Simulation summary

With r2SCAN+rVV10, we obtain for RbScInTe3 in P21/m, monoclinic a Sc 3d PDOS at EF (states/eV/Sc atom) of 0.083, an In 5s PDOS at EF (states/eV/In atom) of 0.17, an In 5p PDOS at EF (states/eV/In atom) of 0.19, a Te 5s PDOS at EF (states/eV/Te atom) of 0.004 and a Te 5p PDOS at EF (states/eV/Te atom) of 0.50.
With r²SCAN, we obtain for Au8Al2Sn in C2/m, monoclinic an Au 5d PDOS at EF (states/eV/Au atom) of 0.068, an Al 3p PDOS at EF (states/eV/Al atom) of 0.27, a Sn 5s PDOS at EF (states/eV/Sn atom) of 0.10 and a Sn 5p PDOS at EF (states/eV/Sn atom) of 0.44.
Calculations on La2Pt4Sn3Ge in P-4m2, tetragonal with r²SCAN yield a La 5d PDOS at EF (states/eV/La atom) of 0.80, a La 4f PDOS at EF (states/eV/La atom) of 0.11, a Pt 5d PDOS at EF (states/eV/Pt atom) of 0.32, a Sn 5s PDOS at EF (states/eV/Sn atom) of 0.050, a Sn 5p PDOS at EF (states/eV/Sn atom) of 0.44 and a Ge 4s PDOS at EF (states/eV/Ge atom) of 0.087.
With r²SCAN, we obtain for LaPd10Cu2 in Fmmm, orthorhombic a La 5d PDOS at EF (states/eV/La atom) of 0.22, a La 4f PDOS at EF (states/eV/La atom) of 0.016, a Pd 4d PDOS at EF (states/eV/Pd atom) of 0.96 and a Cu 3d PDOS at EF (states/eV/Cu atom) of 0.35.
Calculations on Mn3O2F6 in Pc, monoclinic with r2SCAN+U yield a Mn 3d PDOS at EF (states/eV/Mn atom) of 0.037, an O 2p PDOS at EF (states/eV/O atom) of 0.014 and a F 2p PDOS at EF (states/eV/F atom) of 0.005.
With r²SCAN, we obtain for SrInGe in C2/m, monoclinic a Sr 4d PDOS at EF (states/eV/Sr atom) of 0.17, an In 5s PDOS at EF (states/eV/In atom) of 0.074, an In 5p PDOS at EF (states/eV/In atom) of 0.11, a Ge 4s PDOS at EF (states/eV/Ge atom) of 0.024 and a Ge 4p PDOS at EF (states/eV/Ge atom) of 0.14.
With r²SCAN, we obtain for Rh3Pd2Pt3 in C2/m, monoclinic a Rh 4d PDOS at EF (states/eV/Rh atom) of 1.95, a Pd 4d PDOS at EF (states/eV/Pd atom) of 1.04 and a Pt 5d PDOS at EF (states/eV/Pt atom) of 1.21.
With r²SCAN, we obtain for YNi4In in F-43m, cubic an Y 4d PDOS at EF (states/eV/Y atom) of 0.23, a Ni 3d PDOS at EF (states/eV/Ni atom) of 0.75, an In 5s PDOS at EF (states/eV/In atom) of 0.052 and an In 5p PDOS at EF (states/eV/In atom) of 0.36.